DFT results

InSbO2 [R-3m] | HSE06 hybrid DFT | unit cell volume (hexagonal axes, 12 atoms): 190.1 Å³
dilithium nickel tetrafluoride [Imma, orthorhombic] | PBE+U | conventional cell volume: 294.0 Å³ | number of formula units Z: 4
rhombohedral KIO3 [R3m] | PBE+D3 | unit cell volume (hexagonal axes): 265.8 Å³ | number of formula units Z: 3 | volume per atom: 17.72 Å³
CuAl$_{3}$Sb$_{2}$Te$_{2}$ [P$\bar{4}$m2, tetragonal] | r2SCAN meta-GGA | cell volume: 227.2 Å³ | number of atoms in the cell: 8
FeNi$_{3}$ZnAl$_{3}$ [P4mm, tetragonal] | SevenNet-0 (machine-learned potential) | conventional cell volume: 95.64 Å³ | number of formula units Z: 1 | volume per atom: 11.96 Å³
Fe$_{8}$GaGe$_{2}$ [Immm, orthorhombic] | PET-OMat-S (machine-learned potential) (remark: doubtful: it relaxed to a cell whose proportions differ from the given one's by over 8%) | cell volume: 280.0 Å³ | number of atoms in the cell: 22
Ca3IrC4 [C2/m] | HSEsol | unit cell volume (Z = 2): 251.8 Å³
B$_{5}$N$_{3}$AsP [Amm2, orthorhombic] | PET-OMAD-S (machine-learned potential) | cell volume (Z = 2): 210.1 Å³
Nb$_{2}$PSe$_{2}$ [P2$_{1}$/m, monoclinic] | r2SCAN meta-GGA | cell volume V: 199.5 Å³ | number of atoms in the cell: 10 | volume per atom: 19.95 Å³
WHf$_{3}$S$_{4}$Se$_{4}$ [Cc, monoclinic] | PET-MAD-S 1.6 (machine-learned potential) | unit-cell volume (Z = 4): 1107 Å³ | volume per atom: 23.06 Å³
Ag$_{3}$NbSe$_{2}$Te$_{2}$ [Fmm2, orthorhombic] | GGA-PBEsol | conventional cell volume (Z = 4): 793.2 Å³
Sc8Mo [I4/mmm] | r2SCAN meta-GGA | unit-cell volume: 418.1 Å³ | number of formula units Z: 2